Simulation summary

- rhombohedral In12AlP13 (indium aluminum phosphide) (R3), light: sun, lifetime: 1, gap: HSE06, bands: semilocal: HSE06, with r2SCAN's spin-orbit correction calculated band gap in the cell 1.54 eV